According to r2SCAN+rVV10, AuCsS$_{3}$ (space group P2$_{1}$/c) has a volume of the conventional unit cell of 570.6 Å³ and a number of atoms in the cell of 20. At the r2SCAN level, Al$_{3}$CoCu$_{2}$ (space group P$\bar{3}$m1) shows a unit-cell volume of 73.66 Å³, a number of formula units Z of 1 and a volume per atom of 12.28 Å³. According to LDA, AlNaSnTe$_{4}$ (space group I$\bar{4}$) has a volume of the conventional unit cell (Z = 2) of 480.5 Å³. At the r2SCAN+D4 level, AlBi2Te2Br5 (space group P-1, no. 2) shows a unit-cell volume of 668.2 Å³, a number of atoms in the cell of 20 and a volume per atom of 33.41 Å³. According to rev-vdW-DF2, BrCl$_{3}$O$_{2}$Os$_{2}$ (space group C2) has a cell volume (16 atoms) of 306.3 Å³. At the HSE06 level, FH$_{7}$MgSrZn$_{2}$ (space group Amm2) shows a volume of the unit cell (24 atoms) of 271.6 Å³ and a volume per atom of 11.31 Å³. According to HSE06, NbPd$_{4}$Ta (space group C2/m) has a conventional cell volume of 185.7 Å³, a number of formula units Z of 2 and a volume per atom of 15.47 Å³. At the r2SCAN level, Fe2MnAl (space group Immm) shows a conventional cell volume of 100.9 Å³ and a number of formula units Z of 2. At the SevenNet-0 (machine-learned potential) level, Cd$_{10}$SSe$_{9}$ (space group Cm) shows a unit-cell volume of 1183 Å³ and a number of formula units Z of 2. At the r2SCAN+rVV10 level, Ω-MoU$_{2}$ shows a cell volume of 53.46 Å³ and a number of atoms in the cell of 3. According to r2SCAN, CoInNbRu (space group F$\bar{4}$3m) has a unit cell volume (Z = 4) of 246.7 Å³ and a volume per atom of 15.42 Å³. At the r2SCAN level, GeHfO$_{8}$TiZr (space group I$\bar{4}$) shows a cell volume (24 atoms) of 253.0 Å³.